Q: What does AM05 give for Ba2InSbSe5 (Cmc21)?
A: The unit cell volume is 1068 Å³ and the number of formula units Z is 4.